{"formula": "CdSb2S3I2", "sg": "C2/m", "xc": "r2SCAN+rVV10", "energy separation between the highest and second-highest valence bands at the VBM k-point [eV]": 0.27, "minimum interband spacing to the next-higher band over near-edge electron states [eV]": 0.36, "closest approach in energy of the top valence band to the next lower band around the VBM [eV]": 0.04, "mean valence-band hole mass parallel to the layers [mₑ]": 0.54}